| Crystal | Space group | Method | Remark | Result |
|---|---|---|---|---|
| Ag1 N1 O2 | Imm2 | r²SCAN | signs depend on the cell's orientation | second-harmonic coefficient (d32) 20.2 pm/V; second-harmonic coefficient (d33) -9.89 pm/V; second-harmonic coefficient (d31) 0.14 pm/V |
| Mg1 S4 Y2 | Cmc2_1 | r²SCAN | signs depend on the cell's orientation | second-harmonic coefficient (d31) 6.58 pm/V; second-harmonic coefficient (d33) -1.57 pm/V; second-harmonic coefficient (d32) -1.11 pm/V |
| proustite (Ag3AsS3) | - | r²SCAN | signs depend on the cell's orientation | second-harmonic coefficient (d33) 18.1 pm/V; second-harmonic coefficient (d22) -12.9 pm/V; second-harmonic coefficient (d31) -11.2 pm/V |
| ordered PbZr0.2Ti0.8O3 | Cmm2 | r²SCAN | signs depend on the cell's orientation | second-harmonic coefficient (d31) -16.2 pm/V; second-harmonic coefficient (d32) -16.0 pm/V; second-harmonic coefficient (d33) 1.48 pm/V |
| ordered CuIn0.5Al0.5Se1.5S0.5 | P1 | r²SCAN | signs depend on the cell's orientation | second-harmonic coefficient (d32) -28.3 pm/V; second-harmonic coefficient (d31) 18.9 pm/V; second-harmonic coefficient (d14) 12.4 pm/V; second-harmonic coefficient (d13) 12.4 pm/V; second-harmonic coefficient (d11) 11.9 pm/V; second-harmonic coefficient (d12) 4.03 pm/V |
| ZrAuIn | F-43m | r²SCAN | signs depend on the cell's orientation | second-harmonic coefficient (d14) -426 pm/V |
| cervantite (SbO2) | - | r²SCAN | signs depend on the cell's orientation | second-harmonic coefficient (d31) 1.58 pm/V; second-harmonic coefficient (d33) 0.54 pm/V; second-harmonic coefficient (d32) -0.10 pm/V |
| Ca3MoN4 | Pmn21 | r²SCAN | signs depend on the cell's orientation | second-harmonic coefficient (d33) -4.62 pm/V; second-harmonic coefficient (d31) 3.42 pm/V; second-harmonic coefficient (d32) 1.93 pm/V |
| Al2 Mg1 Se1 Te3 | P1 | r²SCAN | signs depend on the cell's orientation | second-harmonic coefficient (d14) -22.1 pm/V; second-harmonic coefficient (d32) -5.80 pm/V; second-harmonic coefficient (d31) 5.79 pm/V; second-harmonic coefficient (d22) -3.96 pm/V; second-harmonic coefficient (d23) -3.78 pm/V; second-harmonic coefficient (d13) -2.86 pm/V |
| N3 W1 Y1 | R3c | r²SCAN | signs depend on the cell's orientation | second-harmonic coefficient (d33) -82.5 pm/V; second-harmonic coefficient (d31) -25.2 pm/V; second-harmonic coefficient (d22) -2.44 pm/V |
| Ca4HoO(BO3)3 | Cm | r²SCAN | signs depend on the cell's orientation | second-harmonic coefficient (d12) 1.79 pm/V; second-harmonic coefficient (d32) 1.13 pm/V; second-harmonic coefficient (d13) -0.87 pm/V; second-harmonic coefficient (d11) -0.68 pm/V; second-harmonic coefficient (d33) -0.64 pm/V; second-harmonic coefficient (d31) -0.59 pm/V |
| Fe2AsP3 | Pm | r²SCAN | signs depend on the cell's orientation | second-harmonic coefficient (d11) 92.6 pm/V; second-harmonic coefficient (d31) 28.0 pm/V; second-harmonic coefficient (d13) 25.7 pm/V; second-harmonic coefficient (d12) 15.0 pm/V; second-harmonic coefficient (d33) 10.5 pm/V; second-harmonic coefficient (d32) 6.07 pm/V |
| ordered WSe0.5S1.5 | Pm | r²SCAN | signs depend on the cell's orientation | second-harmonic coefficient (d12) -21.9 pm/V; second-harmonic coefficient (d11) 20.6 pm/V; second-harmonic coefficient (d33) 5.25 pm/V; second-harmonic coefficient (d32) -1.56 pm/V; second-harmonic coefficient (d31) -1.06 pm/V; second-harmonic coefficient (d13) -0.11 pm/V |